* triclinic La5Y11O24 in P1: r2SCAN ⟨V_Bader⟩(La) 19.4 Å^3, ⟨V_Bader⟩(Y) 13.2 Å^3, ⟨V_Bader⟩(O) 16.5 Å^3
* rhombohedral Ti2Mn3Co in R-3m: r2SCAN electric field gradient Vzz at Ti -1.75 ×10²¹ V/m², ηQ(Ti) 0.00, absolute value of eQV_zz/h at the titanium nucleus 10.4 MHz, Ti NQR frequency ν_NQR (highest line) 2.23 MHz, electric field gradient Vzz at Mn -3.77 ×10²¹ V/m², ηQ(Mn) 0.08
* CaMgGa in Pmmn: r2SCAN minimum magnesium–gallium bond distance d_min 2.85 Å, minimum calcium–gallium bond distance d_min 3.17 Å
* orthorhombic MnPd3Au4 in Immm: r2SCAN ΔEf -0.25 eV per atom
* tetragonal MgCdGe2As4 in I-4, neutral Ge vacancy defect, 2b lattice site, (x, y, z) = (0, 0, 0.5), Ge-rich chemical potential limit: r2SCAN+rVV10 (remark: ends as As on Ge's site beside a vacancy of As) formation enthalpy 1.81 eV
* Pt2Ge on diamond(110): r2SCAN γ_int 3.97 J m⁻²
* tetragonal Hf4CoAg in P4/mmm: r2SCAN maximum ρλ over the transport axes 107 ×10⁻¹⁶ Ω m²
* a-Ge39P5Te56 (at.%): r2SCAN with HSE06's shift (remark: a learned potential made the glass; this method failed a lab check: Tauc gap, between like materials) calculated Tauc band gap 0.378 eV
* trigonal Tl6W2TeO18 in P3: r2SCAN+rVV10 ΔEf -1.33 eV per atom
* tetragonal ZrTiCu4 in P4/mmm: r2SCAN ΔEf -0.10 eV per atom
* In2AsP in P4/mmm, +2.25% shear strain between [001] and [110]: PBEsol (remark: doubtful: the k-mesh, or the interpolation on it, may be too coarse) strain energy per atom 0.512 meV atom⁻¹, stress in shear 0.434 GPa
* triclinic Sm2Cu(SO4)2(TeO3)2 in P-1: HSE06 (remark: 4f levels left out) calculated smallest valence-to-conduction band separation at the same k-point 4.38 eV, calculated Eg^SOC 4.34 eV
* BaCaBi4O8 in R3m: r2SCAN ΔE_hull 129 meV atom⁻¹, cohesive energy 4.29 eV per atom, mass per unit volume 7.39 g cm⁻³, ΔEf with SOC -1.595 eV per atom
* tetragonal TiPtAg in I4mm: PBEsol a 3.321 Å, unit cell dimension c 8.593 Å, mass per unit volume 12.30 g cm⁻³, nearest-neighbor distance averaged over all atoms 2.677 Å
* monoclinic BiIrF8 in P21/m: r2SCAN+rVV10 (remark: has imaginary modes; without LO-TO splitting) ω_max(Γ) 687 1/cm
* SrPAs in Cmcm: PET-OMat-S (machine-learned potential) lowest optical phonon frequency at Γ (imaginary shown as negative) -390.8 1/cm
* cubic IrPS in P213, S vacancy defect: r2SCAN with HSE06 band edges E_ZPL (electron capture, initial charge +1) 1.75 eV, relaxation energy for electron capture in charge state +1 0.26 eV, ⟨ħω⟩ (e⁻ capture, initial q = +1) 27 meV, lower limit of the Huang-Rhys parameter for electron capture at q = +1 9.8, configuration-coordinate crossing-point barrier for electron capture by the +1 charge state 2.10 eV, vertical emission energy for radiative electron capture by the +1 state 1.49 eV
* Y2Re3In in R-3m, gap: HSE06, wavelength: 352, period: 96, width: 29, height: 145: r2SCAN, with independent particles film RI at 352 nm 2.81, imaginary refractive index k of the film at 352 nm 2.71
* PuNBr in P4/nmm: r2SCAN+rVV10 absolute value of eQV_zz/h at the bromine nucleus 32.2 MHz, Br NQR frequency ν_NQR (highest line) 16.1 MHz
* monolayer WSSe (S side down) on Ag(110): r2SCAN+rVV10 rigid work of separation 0.731 J m⁻², sheet-to-surface distance 2.52 Å, WF of the contact 4.12 eV
* Pa-3 PtAs2(100) on P42/mnm GeO2(110): r2SCAN+rVV10 separation work 1.25 J m⁻², minimum interfacial distance 1.83 Å, interfacial dipole energy -1.32 eV
* rhombohedral TlDyIn2Cl6 in R3: r2SCAN+rVV10 m* of holes parallel to the (001) plane 3.9 m0, hole mass parallel to the c-axis 2.1 m0
* Mn2Cu4InSn in R-3m: r2SCAN + spin-orbit coupling MAE/V 0.021 MJ/m³, MCA energy 0.0078 meV per magnetic atom, magnetic polarization J (spin only) 0.80 T
* Ba6AgZn5 in Cmmm: r2SCAN real dielectric function ε1(633 nm) -1.2, imaginary part of the dielectric function at 633 nm 9.7
* La4GeAs2Te in P2/m: r2SCAN+rVV10 ε″ (interband, 0.5 eV) 26, ε″ (interband, 0.75 eV) 16, ε″ (interband, 1 eV) 12, ε″ (interband, 1.25 eV) 9.5, ε″ (interband, 1.5 eV) 8.8, ε″ (interband, 2 eV) 7.6
* rhombohedral InTaCl6 in R-3m: r2SCAN+rVV10 In 5s electron count per atom (filled states) 2.0, centre of gravity of the occupied In 5s states with respect to the top of the valence band -1.52 eV, In 5p electron count per atom (filled states) 0.6, Ta 5d electron count per atom (filled states) 3.2, Cl 3p electron count per atom (filled states) 5.3, centre of gravity of the occupied Cl 3p states with respect to the top of the valence band -2.19 eV
* rhombohedral PuZnAsO in R-3m: r2SCAN magnitude of the Pu spin magnetic moment with spin-orbit coupling 4.14 μ_B, net μ_spin (SOC) 4.86 μB per formula unit
* trigonal In2Ga4As3Sb3 in P3m1: PET-OMat-S (machine-learned potential) Hill-averaged shear modulus GH 27.56 GPa, Hill-averaged Young's modulus 69.20 GPa, elastic tensor component C11 89.00 GPa, elastic tensor component C12 29.30 GPa, elastic tensor component C13 22.74 GPa, elastic tensor component C33 96.99 GPa
* monoclinic Sr2Li2HfSe5 in C2/m: HSE06 a 13.75 Å, cell length b 4.054 Å, unit cell dimension c 10.20 Å, mass per unit volume 5.169 g cm⁻³, nearest-neighbor distance averaged over all atoms 2.659 Å, lattice angle β of the conventional cell 120.5 degrees
* Cs2VOF4·H2O in C2/c: r2SCAN+U VBM offset between the two spin channels 2.51 eV, opposite-spin conduction band edge above the CBM 0.76 eV
* orthorhombic Ti3VC3 in Cmcm: r2SCAN normalized volume derivative of the magnetic moment, (V/M)(dM/dV) 3.26, bulk modulus (K) 213 GPa
* ScGa3N4 in Cm, Ho on Sc's site: r2SCAN with HSE06 band edges emission linewidth at 300 K for electron capture by the +1 charge state 0.44 eV